Calculated properties

Q: What does r2SCAN+D4 give for orthorhombic Cu2SO4 (copper(I) sulfate) (Fddd)?
A: The unit cell volume is 686.0 Å³ and the number of atoms in the cell is 56.

Task: estimate the r²SCAN result for CaLaCuSn (F-43m).
Answer: unit cell volume (Z = 4) 431.4 Å³

Task: estimate the r2SCAN+U result for Zn4FeScO7 (P3m1).
Answer: unit cell volume 151.5 Å³ and number of formula units Z 1

Q: What does PBE+U give for rhombohedral As2O8RbV (R-3)?
A: The unit cell volume (hexagonal axes) is 598.7 Å³ and the number of formula units Z is 3.

Task: estimate the r²SCAN result for Rb2Cu5S6 (P-4m2).
Answer: unit cell volume 267.5 Å³ and number of formula units Z 1

Task: estimate the PBEsol+D3 result for rhombohedral CdMgTe2 (R3m).
Answer: unit cell volume (hexagonal axes) 400.6 Å³ and number of formula units Z 3

Task: estimate the GGA-PBEsol result for tetragonal MnTi2V2 (I4/mmm).
Answer: unit cell volume (Z = 2) 136.0 Å³

Task: estimate the PET-OMat-S (machine-learned potential) result for In2Ga3AsSb4 (Imm2).
Answer: unit cell volume 624.1 Å³ and number of formula units Z 2

Q: What does GGA-PBEsol give for In2Ga3PAs4 (R3m)?
A: The unit cell volume (hexagonal axes, 30 atoms) is 729.6 Å³ and the volume per atom is 24.32 Å³.

Task: estimate the r2SCAN+rVV10 result for tetragonal HgK2Pb4 (I-42m).
Answer: unit cell volume (14 atoms) 535.8 Å³

Task: estimate the r²SCAN result for hexagonal Al3BC (P6_3cm).
Answer: unit cell volume (30 atoms) 361.5 Å³ and volume per atom 12.05 Å³

Q: What does r²SCAN give for Rh6Ga5 (Immm)?
A: The unit cell volume (Z = 2) is 311.1 Å³.

Task: estimate the r²SCAN result for monoclinic Ir7Ni3 (C2/m).
Answer: unit cell volume (20 atoms) 266.4 Å³

Q: What does DFT-LDA give for hexagonal CdIn2O6Si (P-6m2)?
A: The unit cell volume (Z = 1) is 122.2 Å³.

Task: estimate the r²SCAN result for tetragonal Fe2PSiSr (I4mm).
Answer: unit cell volume (Z = 2) 164.5 Å³

Q: What does PET-OMAD-S (machine-learned potential) give for IrRhPt10 (C2/m)?
A: The unit cell volume is 354.9 Å³ and the number of atoms in the cell is 24.